Computed values

InAlAsSb in #160
functional: r²SCAN
computed smallest direct gap: 0.482 eV

Pb8S3Se5 in Pmm2
functional: GGA-PBEsol
remark: doubtful: the gap is so narrow that the bands may be crossed or inverted
computed smallest direct gap: 0.129 eV

MoTe₂, two-dimensional crystal, bilayer, one layer rotated by 180°, Te directly above Te
functional: rev-vdW-DF2
computed smallest direct gap: 1.131 eV

In₂AlP₂Sb in #119
functional: HSE06@PBE
computed smallest direct gap: 1.076 eV